rev-vdW-DF2 run on CaSbS2Br in #12 finished: hole mass (harmonic mean over directions) = 3.210 m_e, shear modulus (Hill average) = 18.89 GPa, Young's modulus (Hill average) = 47.53 GPa, Poisson's ratio (Hill average) = 0.258, longitudinal speed of sound in a polycrystal = 3.890 km/s
LDA (VWN) run on LiAlSe2 (lithium aluminum selenide) in #164 finished: hole mass (harmonic mean over directions) = 0.466 m_e